With r2SCAN+U, we obtain for ScGa2MoO6 [C2/c] (at 600 K) a percentage ratio of third-order to harmonic forces under classical thermal sampling of 23, a percent of heat-carrying phonon scattering due to four-phonon processes of 7 and a Wigner coherence term as a percentage of total κL of 6.

With r2SCAN+rVV10, we obtain for YAsTe [Pnma] (at 300 K) a percentage ratio of third-order to harmonic forces under classical thermal sampling of 16, a percent of heat-carrying phonon scattering due to four-phonon processes of 5 and a Wigner coherence term as a percentage of total κL of 2.

With r2SCAN, we obtain for m-Ni4B3 (at 300 K) a percentage ratio of third-order to harmonic forces under classical thermal sampling of 17, a percent of heat-carrying phonon scattering due to four-phonon processes of 6 and a Wigner coherence term as a percentage of total κL of 5.

Calculations on Y4Ga2O9 [P2_1/c] (at 300 K) with r2SCAN yield a percentage ratio of third-order to harmonic forces under classical thermal sampling of 15, a percent of heat-carrying phonon scattering due to four-phonon processes of 12 and a Wigner coherence term as a percentage of total κL of 24.

With r2SCAN, we obtain for YAgO2 [P6_3/mmc] (at 300 K) a percentage ratio of third-order to harmonic forces under classical thermal sampling of 19, a percent of heat-carrying phonon scattering due to four-phonon processes of 17 and a Wigner coherence term as a percentage of total κL of 1.

Calculations on Ac2O3 [P-3m1] (at 300 K) with r2SCAN yield a percentage ratio of third-order to harmonic forces under classical thermal sampling of 15, a percent of heat-carrying phonon scattering due to four-phonon processes of 17 and a Wigner coherence term as a percentage of total κL of 5.

With r2SCAN, we obtain for monoclinic Ga2S3 (at 600 K) a percentage ratio of third-order to harmonic forces under classical thermal sampling of 24, a percent of heat-carrying phonon scattering due to four-phonon processes of 14 and a Wigner coherence term as a percentage of total κL of 4.

Calculations on Ba2VSe4 [P2_1/m] (at 600 K) with r2SCAN+rVV10 yield a percentage ratio of third-order to harmonic forces under classical thermal sampling of 29, a percent of heat-carrying phonon scattering due to four-phonon processes of 16 and a Wigner coherence term as a percentage of total κL of 25.

Calculations on ordered CdSn0.5Ge0.5P2 [I-4] (at 600 K) with r2SCAN yield a percentage ratio of third-order to harmonic forces under classical thermal sampling of 24, a percent of heat-carrying phonon scattering due to four-phonon processes of 25 and a Wigner coherence term as a percentage of total κL of 2.

Calculations on Bi2NiZrO6 [P21/c] (at 300 K) with r2SCAN+U yield a percentage ratio of third-order to harmonic forces under classical thermal sampling of 16, a percent of heat-carrying phonon scattering due to four-phonon processes of 29 and a Wigner coherence term as a percentage of total κL of 37.

With r2SCAN+rVV10, we obtain for ordered Sr0.5Ca0.5Y2S4 [R3m] (at 600 K) a percentage ratio of third-order to harmonic forces under classical thermal sampling of 28, a percent of heat-carrying phonon scattering due to four-phonon processes of 12 and a Wigner coherence term as a percentage of total κL of 13.

Calculations on Y3Bi5O12 [I-43m] (at 300 K) with r2SCAN yield a percentage ratio of third-order to harmonic forces under classical thermal sampling of 16, a percent of heat-carrying phonon scattering due to four-phonon processes of 8 and a Wigner coherence term as a percentage of total κL of 38.

Calculations on BaGeS2 [P2_1/c] (at 600 K) with r2SCAN+rVV10 yield a percentage ratio of third-order to harmonic forces under classical thermal sampling of 29, a percent of heat-carrying phonon scattering due to four-phonon processes of 20 and a Wigner coherence term as a percentage of total κL of 32.

Calculations on La3AlS6 [Cmc2_1] (at 600 K) with r2SCAN+rVV10 yield a percentage ratio of third-order to harmonic forces under classical thermal sampling of 26, a percent of heat-carrying phonon scattering due to four-phonon processes of 8 and a Wigner coherence term as a percentage of total κL of 13.

Calculations on HgGa4P4Se [R3m] (at 300 K) with r2SCAN yield a percentage ratio of third-order to harmonic forces under classical thermal sampling of 16, a percent of heat-carrying phonon scattering due to four-phonon processes of 18 and a Wigner coherence term as a percentage of total κL of 3.

Calculations on half-Heusler TaRuSb (at 300 K) with r2SCAN yield a percentage ratio of third-order to harmonic forces under classical thermal sampling of 11, a percent of heat-carrying phonon scattering due to four-phonon processes of 3 and a Wigner coherence term as a percentage of total κL of 0.00.